Q: What does r2SCAN+U give for IrFe3Sr4O12 (P4/m, No. 83)?
A: The elastic tensor component C11 is 277 GPa, the elastic tensor component C12 is 86.8 GPa, the elastic tensor component C13 is 114 GPa, the elastic tensor component C33 is 263 GPa, the elastic tensor component C44 is 81.4 GPa and the elastic tensor component C66 is 86.6 GPa.

Q: What does PBEsol with spin–orbit coupling give for Hf2RhN2 (I4/mmm, No. 139)?
A: The energy below which phonons contribute half of the electrical resistivity at 77 K is 14 meV.

Q: What does r2SCAN with HSE06 band edges give for a Cd antisite on the Cu site (Cd_Cu) in CdCu2SiS4 (Pmn21, No. 31) (under the most favorable growth conditions for the defect) (remark: further charges may be stable)?
A: The defect formation energy ΔH_D,q (q = +1, E_F = E_V) is -0.42 eV, the defect formation energy ΔH_D,q (q = 0, E_F = E_V) is 1.88 eV and the defect formation energy ΔH_D,q (q = -1, E_F = E_V) is 4.34 eV.

Task: estimate the DFT-r2SCAN result for In4Mg5 (I4/mmm, No. 139).
Answer: average Mg Bader charge 1.04 e and average In Bader charge -1.30 e

Task: estimate the DFT-r2SCAN result for TmMn2 (P63/mmc).
Answer: maximum sphere-projected spin moment m_s without 4f moments 3.81 Bohr magnetons and ΔE (lowest non-altermagnetic order minus lowest altermagnetic order) -61 meV per magnetic atom

Task: estimate the SevenNet-0 (machine-learned potential) result for TiAuIn2 (P4/mmm).
Answer: min. optical phonon freq. at Γ (imag. as negative) 33.39 cm-1

Q: What does DFT-r2SCAN give for PtRhNi2 (P4/mmm, No. 123)?
A: The closest Ni–Pt contact distance is 2.60 Å and the closest Ni–Rh contact distance is 2.60 Å.

Q: What does DFT-r2SCAN give for IrCoMg2As2 (Ibam, No. 72)?
A: The electron occupation of the 3d subshell per cobalt atom is 8.0, the DOS-weighted average of E − E_F over occupied Co 3d states is -2.02 eV, the electron occupation of the 5d subshell per iridium atom is 8.2, the DOS-weighted average of E − E_F over occupied Ir 5d states is -3.18 eV, the electron occupation of the 4s subshell per arsenic atom is 1.7 and the DOS-weighted average of E − E_F over occupied As 4s states is -12.18 eV.

Q: What does DFT-r2SCAN give for Ga4Ir4Ba3 (I-43m, No. 217)?
A: The DOS at E_F with SOC is 0.60 per eV per atom.

Q: What does r2SCAN+rVV10 give for MnPb4Se2Te3 (I4mm, No. 107) (biaxial ε_∥ = -1.2%, (001) plane) (remark: not the ground state)?
A: The V/N is 30 Å³ per atom.

Q: What does DFT-HSE06 give for Mn3SrBr8 (R-3m, No. 166)?
A: The calculated minimum vertical gap between the valence and conduction bands is 4.47 eV.

Task: estimate the DFT-r2SCAN result for Pt12Ni3Cr (P4/mmm, No. 123).
Answer: average Cr Bader charge 1.20 e, average Ni Bader charge 0.55 e and average Pt Bader charge -0.24 e

Task: estimate the r2SCAN with HSE06 band edges result for a Cl atom occupying an O lattice site (Cl_O) in Sc3YO6 (P21/m, No. 11) (Wyckoff 2e, fractional coordinates (0.12, 0.25, 0.96), defect formation energy minimized over allowed chemical potentials) (remark: further charges may be stable).
Answer: defect formation energy ΔH_D,q (q = +1, E_F = E_V) -1.61 eV and defect formation energy ΔH_D,q (q = 0, E_F = E_V) 2.63 eV

Task: estimate the DFT-HSE06 result for Cu substituting for Ga in GaAl5 (P-6m2) (1 in 4) (remark: doubtful).
Answer: electronic DOS in a window of about ±0.4 eV centered on the Fermi energy 0.310 states/eV per atom

Task: estimate the DFT-r2SCAN result for NbV2B6 (P6/mmm).
Answer: absolute value of eQV_zz/h at the vanadium nucleus 2.77 MHz, highest NQR transition frequency for V 0.593 MHz, zz component of the B electric-field-gradient tensor in its principal axis system -0.34 ×10²¹ V/m², EFG asymmetry parameter η at the B site 0.42, absolute value of eQV_zz/h at the boron nucleus 0.331 MHz and highest NQR transition frequency for B 0.170 MHz

Task: estimate the r2SCAN+rVV10 result for Ag6TcCl12 (R-3).
Answer: V/N 23 Å³ per atom